formula  method  remark  result
P4/nmm bismuth oxychloride (001) on a F-43m gallium arsenide (100) substrate, coincidence cell 2  r2SCAN+rVV10 with HSE06 band edges  -  valence band offset ΔE_v (positive if lower in GaAs) -3.42 eV; conduction band offset ΔE_c (positive if lower in GaAs) -1.36 eV
P-4m2 InGaAs2 (100) [zincblende (110)] on an I-42d cadmium tin phosphide (110) substrate  r2SCAN+rVV10  not checked against measurements  valence band offset ΔE_v (positive if lower in CdSnP2) 0.38 eV; conduction band offset ΔE_c (positive if lower in CdSnP2) -0.22 eV
I-42d copper aluminum disulfide (110) on a F-43m gallium phosphide (110) substrate  HSE06 hybrid DFT  not checked against measurements  valence band offset ΔE_v (positive if lower in GaP) -0.50 eV; conduction band offset ΔE_c (positive if lower in GaP) 0.41 eV
F-43m aluminum phosphide (110) on a R-3m boron subphosphide (01-12) substrate  r2SCAN+rVV10 with HSE06 band edges  -  valence band offset ΔE_v (positive if lower in B6P) 0.59 eV; conduction band offset ΔE_c (positive if lower in B6P) -0.34 eV
P21/c arsenic triselenide (010) on a P21/m titanium trisulfide (001) substrate  r2SCAN+rVV10 with HSE06 band edges  -  valence band offset ΔE_v (positive if lower in TiS3) 0.186 eV; conduction band offset ΔE_c (positive if lower in TiS3) 1.06 eV
I-42d cadmium germanium arsenide (110) on a P-4m2 InGaP2 (112) [zincblende (110)] substrate  r2SCAN+rVV10  not checked against measurements  valence band offset ΔE_v (positive if lower in InGaP2) 0.37 eV; conduction band offset ΔE_c (positive if lower in InGaP2) -0.89 eV
P63mc PbI2(0001) on P42/mnm SnO2(100)  r2SCAN+rVV10 with HSE06 band edges  -  valence band offset ΔE_v (positive if lower in SnO2) 2.52 eV
F-43m zinc sulfide (110) on a C2221 Y3TaO7 (100) substrate  r2SCAN+rVV10 with HSE06 band edges  -  valence band offset ΔE_v (positive if lower in Y3TaO7) 0.745 eV; conduction band offset ΔE_c (positive if lower in Y3TaO7) -0.916 eV